First-principles data

1. CsCl-type TlI (Pm-3m): r2SCAN meta-GGA unit cell volume (Z = 1) 76.44 Å³
2. Ba3MgTa2O9 (P-3m1): DFT (PBE) conventional cell volume (Z = 1) 210.2 Å³
3. Sr₃Hf₂TiO₉ (P-3m1): DFT (PBEsol) unit-cell volume 196.1 Å³, number of formula units Z 1, volume per atom 13.07 Å³
4. SrIn₂O₄ (Fd-3m): HSE06 hybrid DFT unit cell volume 844.5 Å³, number of atoms in the cell 56
5. PbZn₂SnS₄ (Pmmm): optPBE-vdW unit cell volume 176.1 Å³, number of atoms in the cell 8
6. CuNbVO₆ (P1): MACE-MPA-0 (machine-learned potential) volume of the conventional unit cell 127.7 Å³, number of formula units Z 1, volume per atom 14.19 Å³
7. Zr2AgSi (P4/mmm): WC unit cell volume (4 atoms) 72.07 Å³
8. ordered Cd₀.₅Zn₀.₅S₀.₂₅Te₀.₅Se₀.₂₅ (Pm): BEEF-vdW unit cell volume (8 atoms) 234.6 Å³, volume per atom 29.33 Å³
9. pyrite-type MnSe₂: r2SCANh volume of the unit cell 266.9 Å³, number of formula units Z 4
10. NbBr₅ (P-1): revTPSS (remark: it relaxed far from the starting structure) unit-cell volume 614.4 Å³, number of formula units Z 2
11. Ta₂TiMoP₄ (P3m1): DFT (PBEsol) cell volume V 119.9 Å³, number of atoms in the cell 8, volume per atom 14.98 Å³
12. W4Tc (I4/m): revTPSS unit cell volume (10 atoms) 153.7 Å³